Computed values

Mg2Cd2S3Se in Cmm2
functional: HSE06
unit cell volume (16 atoms): 398.0 Å³

NaCrCl3 in Cc
functional: r2SCAN+rVV10
cell volume (20 atoms): 440.4 Å³
volume per atom: 22.02 Å³

Sn3P2S3 in P-62m
functional: PBEsol
conventional cell volume: 166.6 Å³
number of atoms in the cell: 8

GaAl2P3 in P3m1
functional: PET-OMat-S+D3(BJ) (machine-learned potential)
volume of the conventional unit cell (6 atoms): 121.4 Å³

Au6AgPd in Cmmm
functional: HSE06
unit cell volume: 274.9 Å³
number of formula units Z: 2

Pt2Si3 in P63/mmc
functional: PET-MAD-S 1.6 (machine-learned potential)
cell volume (Z = 2): 159.4 Å³

B2 NiMn in Pm-3m
functional: PBEsol
volume of the conventional unit cell (Z = 1): 23.61 Å³
volume per atom: 11.80 Å³

zinc-blende SiGe
functional: GFN1-xTB (tight binding)
unit-cell volume: 185.1 Å³
number of formula units Z: 4

In2MnZnF6 in Fm-3m
functional: PBEsol+U
cell volume (40 atoms): 580.3 Å³

Nd(NO3)(OH)2 in P-1
functional: r2SCAN+rVV10
unit cell volume: 189.4 Å³
number of atoms in the cell: 18

La3YAl4O12 in Im-3m
functional: PBEsol
cell volume V: 421.2 Å³
number of formula units Z: 2

Rh6CuNiGa8 in I4/mmm
functional: MACE-MPA-0 (machine-learned potential)
unit cell volume: 440.3 Å³
number of formula units Z: 2

RbPH in P1
functional: SCAN
volume of the conventional unit cell: 170.2 Å³
number of atoms in the cell: 6
volume per atom: 28.37 Å³

ZrPtP in Pnma
functional: PBEsol
conventional cell volume: 188.4 Å³
number of atoms in the cell: 12
volume per atom: 15.70 Å³

Na3Tl(TeO3)2 in P-3
functional: r²SCAN
volume of the conventional unit cell (12 atoms): 207.7 Å³
volume per atom: 17.31 Å³

CdCl2-type nickel dichloride
functional: rev-vdW-DF2
volume of the conventional unit cell (hexagonal axes): 173.5 Å³
number of formula units Z: 3

LaInPo2 in Amm2
functional: PBEsol
unit cell volume: 256.8 Å³
number of formula units Z: 2

YCuOS in P4/nmm
functional: r2SCAN+rVV10
unit cell volume: 119.5 Å³
number of atoms in the cell: 8

hexagonal magnesium diboride
functional: PBEsol
unit cell volume (Z = 1): 28.40 Å³

ZrCu2Hg in Fm-3m
functional: PBEsol
cell volume V: 253.3 Å³
number of formula units Z: 4
volume per atom: 15.83 Å³

CaPd2SiP in I4mm
functional: r²SCAN
unit cell volume: 169.7 Å³
number of atoms in the cell: 10

MnFe6Ga in P-6m2
functional: PBEsol
remark: doubtful
cell volume V (Z = 1): 86.47 Å³

LiAlSiS4 in I-4
functional: PBEsol
cell volume (14 atoms): 294.2 Å³

Co2SiGe2 in P-3m1
functional: LDA
cell volume V (5 atoms): 62.40 Å³

CdGa7Al7PbAs16 in C2
functional: HSE06
unit-cell volume: 1516 Å³
number of atoms in the cell: 64

L12 Ni3Sn in Pm-3m
functional: LAK
unit cell volume: 53.08 Å³
number of atoms in the cell: 4

ZrWAlC in P-3m1
functional: BEEF-vdW
unit cell volume (8 atoms): 121.9 Å³
volume per atom: 15.23 Å³

Zn3(SO4)2(TeO3) in P1
functional: r²SCAN
volume of the unit cell: 253.1 Å³
number of formula units Z: 1

Pd3Al4Ge in R3m
functional: r²SCAN
volume of the unit cell (hexagonal axes, 24 atoms): 395.0 Å³

Sc10Sb5As3Se2 in Pm
functional: HSE06
unit-cell volume (Z = 1): 455.8 Å³

Li2PtAl in F-43m
functional: r²SCAN
unit cell volume: 217.3 Å³
number of formula units Z: 4

Cu3PAs in P-6m2
functional: PBEsol
cell volume V (Z = 1): 83.91 Å³
volume per atom: 16.78 Å³